Simulation summary

compound  symmetry  functional  result
RbAgBr4  P21/c  r²SCAN+rVV10  unit cell volume 385.8 Å³; number of formula units Z 2
hexagonal platinum silicide  P6₃mc, #186  PBE  unit-cell volume (4 atoms) 78.79 Å³
orthorhombic zinc germanium arsenide  Pna2₁, #33  PBE  cell volume V 376.0 Å³; number of atoms in the cell 16
triclinic C₂₂H₁₀Cl₄N₂  P1̄, #2  rVV10  conventional cell volume (Z = 1) 457.8 Å³; volume per atom 12.05 Å³